First-principles data

Compound  Symmetry  Functional  Remark  Result
CaCeCuO4  Aem2  PBEsol  -  conventional cell volume (Z = 4) 349.2 Å³
Ag3Cd3AsP2  P-6, #174  PBEsol  -  unit cell volume 167.4 Å³; number of atoms in the cell 9
TaTi2ZrSi8  C222, #21  r²SCAN  -  cell volume V 354.5 Å³; number of atoms in the cell 24; volume per atom 14.77 Å³
ZrCd2SiO6  Fm-3m, #225  PBEsol  -  unit cell volume 442.5 Å³; number of atoms in the cell 40
manganese metagermanate  Pmma, #51  rVV10  not the ground state  conventional cell volume (Z = 2) 125.8 Å³
D022 zirconium trialuminide  -  OFR2  -  unit cell volume 138.0 Å³; number of formula units Z 2
SnBaAg2S4  C2/m, #12  r²SCAN  -  cell volume V (16 atoms) 377.7 Å³
BaSeI  C2/m  PET-OMat-S (machine-learned potential)  -  volume of the conventional unit cell (Z = 4) 497.3 Å³
Zr2CuBi3  P-4m2  r²SCAN  -  volume of the unit cell (Z = 1) 143.7 Å³
Al4P3As  R3m, #160  SevenNet-l3i5 (machine-learned potential)  -  volume of the unit cell (hexagonal axes) 513.6 Å³; number of formula units Z 3
L10 PdPt  -  r²SCAN  -  volume of the unit cell (Z = 1) 30.12 Å³
Mo3NTe3  R-3, #148  r²SCAN  -  unit cell volume (hexagonal axes) 1141 Å³; number of atoms in the cell 42
ScGaO3  R32  PET-OMAD-S (machine-learned potential)  -  cell volume V (hexagonal axes, Z = 6) 319.4 Å³
Ba2GeSe  Cmcm, #63  r²SCAN+rVV10  -  unit cell volume 559.7 Å³; number of formula units Z 4
TaSbNbAsO10  Amm2  MACE-MPA-0 (machine-learned potential)  -  cell volume V (28 atoms) 460.8 Å³
bct elemental silicon  I4/mmm, #139  Tersoff (force field)  -  cell volume V (8 atoms) 170.3 Å³
Zn2IrLi5  Pbam, #55  r²SCAN  -  volume of the unit cell (16 atoms) 231.4 Å³; volume per atom 14.46 Å³
V2GaN  R3m  r²SCAN  -  volume of the conventional unit cell (hexagonal axes, Z = 3) 138.0 Å³; volume per atom 11.50 Å³
AgInTe2  I-42d  r²SCAN+rVV10  -  volume of the unit cell (16 atoms) 535.2 Å³; volume per atom 33.45 Å³
cobaltic fluoride  I4/mcm, #140  r²SCAN+U  -  unit-cell volume 221.0 Å³; number of atoms in the cell 16
GaB3N2As2  Amm2, #38  PBEsol  -  unit-cell volume 179.9 Å³; number of atoms in the cell 16
Sc4AsS4  C2/m, #12  HSE06  -  unit cell volume 365.4 Å³; number of atoms in the cell 18
Ca5La4Pd6  R3  r²SCAN  -  unit cell volume (hexagonal axes, Z = 3) 1217 Å³
β-elemental tin  -  LDA  -  cell volume V (4 atoms) 104.1 Å³
K2GeCl6  I4/m  PET-MAD-S 1.6 (machine-learned potential)  -  cell volume V (18 atoms) 466.2 Å³; volume per atom 25.90 Å³
PdIrGe2  Pmn2_1, #31  r²SCAN  -  unit cell volume 126.2 Å³; number of formula units Z 2
CrScF5  Pmma, #51  r²SCAN+U+rVV10  -  unit cell volume 191.1 Å³; number of formula units Z 2
Ba3ScCO3F7  Cmcm, #63  HSE06  -  conventional cell volume (60 atoms) 934.2 Å³
Li5In3O4  Cm, #8  MACE-MPA-0 (machine-learned potential)  -  unit-cell volume (24 atoms) 355.9 Å³
chalcopyrite copper indium disulfide  I-42d, #122  PBEsol  -  cell volume V 332.0 Å³; number of formula units Z 4; volume per atom 20.75 Å³
rock-salt ytterbium(II) selenide  -  HSE06  -  unit cell volume 212.0 Å³; number of atoms in the cell 8; volume per atom 26.50 Å³
BeMgF4  I4_1/amd, #141  HSE06  -  conventional cell volume (Z = 4) 233.3 Å³